Simulation summary

Y2Cu3Zn4 (Fmmm) by r2SCAN meta-GGA (remark: elastically unstable) -> elastic stiffness C44 37.7 GPa, elastic stiffness C55 -52.3 GPa, elastic stiffness C66 32.6 GPa
Y2CuZn3 (Pmm2) by r2SCAN meta-GGA -> elastic stiffness C44 38.3 GPa, elastic stiffness C55 34.2 GPa, elastic stiffness C66 35.9 GPa